| Formula | Symmetry | Method | K0 [GPa] |
|---|---|---|---|
| CaRh3ZnSi | P-6m2 | r²SCAN | 144 |
| Sr2PtZn3 | Fmmm | r²SCAN | 48 |
| RhIrSi | F4̄3m | r²SCAN | 250 |
| MgNb2Co3Bi3 | Cc | r²SCAN | 128 |
| Ca₂CuGa₃Al₄ | P4̄m2 | r²SCAN | 69 |
| Zr₄BN | Imma | r²SCAN | 125 |
| CePd₆O₈ | Pm3̄ | r²SCAN | 173 |
| PtPd | Pmmn | r²SCAN | 229 |
| V6Al2C | Immm | r²SCAN | 166 |
| La₃Ga₄Sn₂ | C2/m | r²SCAN | 64 |
| Gd₂Mo₂C₃ | C2/m | r²SCAN | 158 |
| SrYAgTe₂Se | Cmcm | r2SCAN+rVV10 | 47 |
| Y₅P₄S | I4/m | r²SCAN | 92 |
| PdAu₂F₆ | P1̄ | r2SCAN+rVV10 | 51 |
| Cu₃AsSeS₃ | Cm | r²SCAN | 78 |
| Ba₃LaScS₆ | R3̄c | r2SCAN+rVV10 | 54 |
| BiMgZnInO₆ | R3 | r²SCAN | 155 |
| Nb₂PdSn | P2₁/m | r²SCAN | 143 |
| V₂W | C2/m | SevenNet-l3i5 (machine-learned potential) | 228 |
| Ba₂Ga₃Al | Fmmm | r²SCAN | 41 |
| Mn₄Co₅Zn | P4/mmm | r²SCAN | 188 |
| La₈GaAl₂ | C2/m | r²SCAN | 38 |
| Ca₂Rh₂GaSn₃ | Cm | r²SCAN | 74 |
| HfNbCSn | P6̄m2 | PET-MAD-S 1.6 (machine-learned potential) | 131 |
| orthorhombic nickel monogermanide | Pnma | r²SCAN | 149 |
| Ac₂MgSiO₆ | Fm3̄m | r²SCAN | 187 |
| InAl5As3P3 | P3m1 | MACE-MPA-0 (machine-learned potential) | 82 |
| ScGaO₃ | R3m | r²SCAN | 202 |
| SrMn4Be10As10 | C2/m | r²SCAN | 79 |
| ZrSnO₄ | I4̄m2 | r²SCAN | 178 |
| CaMn(CO3)2 | R-3 | r2SCAN+U | 96 |
| AlGeTe₃ | P3̄1m | r2SCAN+rVV10 | 29 |